DFT (r2SCAN) gives a random alloy of Ta0.233W0.767B (Cmcm) a mixing enthalpy of -7.2 meV atom⁻¹, a regular-solution coefficient of the mixing energy of -0.081 eV per shared site, a D_calc of 15.29 g cm⁻³ and an excess volume relative to Vegard's law of -0.1 %.

DFT (r2SCAN) predicts that AsInNi5 (#123) has an unscreened Drude plasma frequency ħω_p of 2.82 eV, a smallest principal Drude plasma energy ħω_p of 2.66 eV, a lowest plasmon energy of 14.90 eV, a LSPR quality factor −ε′/ε″ (λ = 633 nm) of 0.46, a solar absorptance αs (opaque) of 36 % and a luminous transmittance of a 10 nm thick film of 27 %.

DFT (r2SCAN) gives the neutral point defect V_Si in clinohedrite (CaH2O5SiZn) (40-atom supercell) (remark: doubtful) a calculated widest gap in the density of states around EF of 1.763 eV.

hybrid DFT (HSE06) gives Ba2AgSe3 (Cmcm) a calculated electronic band gap of 0.00 eV.

DFT (r2SCAN) predicts that NSc2ZnZr (#123) has a N(EF) of 0.38 per eV per atom.

DFT (r2SCAN) predicts that Sr2Ag3Al4Si (P-4m2) has a D_calc of 4.91 g cm⁻³.

r2SCAN+SOC gives positive charge carriers (holes) in GeLiTb (#189) (remark: The undoped crystal's own electrons and holes change the coefficient by 10 μV/K or more up to 10²⁰ per cm³ at 300 K, up to 10²⁰ at 600 K and up to 10²¹ at 900 K, and the second set's often at heavier doping and lower temperature too. Those values, of which some even have their sign reversed, hang on the overlap, and on giving electrons and holes the same relaxation time. r2SCAN can close a real gap. In the DFT code and without spin-orbit coupling, HSE06 gives these bands no gap) a thermoelectric power at 900 K and a carrier density of 1e+18 cm⁻³ of -28 uV/K, a thermoelectric power at 900 K and a carrier density of 1e+19 cm⁻³ of -25 uV/K, a thermoelectric power at 900 K and a carrier density of 1e+20 cm⁻³ of 4 uV/K and a thermoelectric power at 900 K and a carrier density of 1e+21 cm⁻³ of 100 uV/K.

DFT (r2SCAN) gives Li4O5Se (#15) a frequency of the strongest IR mode of 495 1/cm, an integrated molar absorption coefficient of the strongest IR band of 782 km/mol, a total infrared absorption intensity of 5070 km/mol and a max. polar LO freq. of 830 1/cm.

PET-OMat-S (machine-learned potential) predicts that MnCr2TaO8 (Cmmm) (remark: not the ground state; without LO-TO splitting) has a highest optical phonon frequency at Γ of 792 1/cm.

DFT (r2SCAN) gives ITe4Y4 (#87) an E_f of -1.57 eV per atom.

DFT (r2SCAN) predicts that Ir5MnV2 (#38) (remark: doubtful) has a calculated electronic band gap of 0.00 eV.

DFT (r2SCAN) predicts that BaBi2F11 (#72) has an E_f of -2.53 eV per atom.

DFT (r2SCAN) gives Ga9Pd2Y3 (#71) an absorption cross section per particle volume (C_abs/V) for a small sphere immersed in water, 400 to 700 nm of 12 μm²/μm³ and an absorption cross section per particle volume (C_abs/V) for a small sphere immersed in water, 700 to 1350 nm of 3.4 μm²/μm³.

DFT (r2SCAN) gives Ga11Mg3 (#71) an average Bader volume of Mg of 7.5 Å^3 and an average Bader volume of Ga of 21.4 Å^3.

GW (G₀W₀@r2SCAN) predicts that AlAs2Ga2P (#156) (-0.75% (0001) biaxial strain) has a calculated min. direct gap of 2.283 eV.

r2SCAN+rVV10 predicts that the C12H24MgO2(010) surface (#2) (outermost layer H (out of H2C), subsurface H (out of 4 H), H, half a plane of C, half a plane of C, 3 H (out of 4 H), H, HC (out of H2C) and H2C) has a mean in-plane tensile surface stress of 0.1 N/m.

r2SCAN+rVV10 gives Au5Bi2Sb2 (#12) a real part of the dielectric function at 633 nm of -17 and an optical dielectric constant (imaginary part, 633 nm) of 24.

DFT (r2SCAN) gives SrRuF6 (R-3m) a D_calc of 4.75 g cm⁻³.

DFT (r2SCAN) gives ReMn2CuSi5 (Imm2) an incompressibility of 228 GPa.

DFT (r2SCAN) predicts that Au2MoO6Pt (#11) (spin polarization neglected) has a D_calc of 8.79 g cm⁻³ and a cohesive energy per atom of 4.48 eV per atom.

DFT (r2SCAN) gives KBaPO4 (Pnma) a frequency of the strongest IR mode of 1015 1/cm, an integrated molar absorption coefficient of the strongest IR band of 995 km/mol, a total infrared absorption intensity of 3862 km/mol and a max. polar LO freq. of 1099 1/cm.

r2SCAN+rVV10 gives the (0001) surface of Al2SbTe (P-3m1) an E_surf of 0.11 J/m^2.

r2SCAN+U predicts that BaCoInO4 (#19) has an E_f of -1.93 eV per atom.

hybrid DFT (HSE06) gives Li2MgZnCl6 (R3) a calculated electronic band gap of 5.64 eV.

DFT (r2SCAN) gives BaGe2Pd2 (#139) a real part of the dielectric function at 633 nm of -8.7 and an optical dielectric constant (imaginary part, 633 nm) of 16.

DFT (LDA) gives Ge3Se4Sn (#139) (remark: doubtful: it includes the strain energy of another functional's geometry) an E_f of -0.30 eV per atom.

DFT (r2SCAN) gives Al4PtRhSr2 (#38) a number of 4d electrons per rhodium atom in filled states of 8.6, a mean energy of the filled rhodium 4d states measured from the Fermi level of -2.63 eV, a number of 5d electrons per platinum atom in filled states of 9.1, a mean energy of the filled platinum 5d states measured from the Fermi level of -3.98 eV, a number of 3p electrons per aluminum atom in filled states of 2.4 and a mean energy of the filled aluminum 3p states measured from the Fermi level of -2.75 eV.

DFT (r2SCAN) predicts that MgNi2Si2Sr (#164) has an average DOS within approximately ±0.4 eV of the Fermi level of 0.435 states/eV per atom.

r2SCAN+U predicts that NaNpSnBr6 (P-31c) has a magnetic moment of 0.44 μ_B/atom.

DFT (r2SCAN) predicts that K2Cr2O7 (potassium dichromate(VI)) (#15) has an elastic stiffness constant C44 of 6.8 GPa, an elastic stiffness constant C55 of 12.6 GPa, an elastic stiffness constant C66 of 8.5 GPa, an elastic stiffness constant C15 of -3.4 GPa, an elastic stiffness constant C25 of -4.8 GPa and an elastic stiffness constant C35 of 5.1 GPa.

DFT (r2SCAN) gives the NNb2O5Y(010) surface (#1) an E_surf of 1.14 J/m^2.

DFT (r2SCAN) predicts that Au4CaGaMg2 (#166) has a volume of 19.4 Å³/atom.